Calculations on cubic O$_{3}$SrZr with r2SCAN+SOC yield a SOC-induced spin-splitting parameter α (conduction band) of 0.00 eV Å.